First-principles data

Formula, Symmetry, Functional, Unit-cell volume [Å³], Number of formula units Z
Li3NiIr5Zn, Cm, DFT (PBEsol), 259.8, 2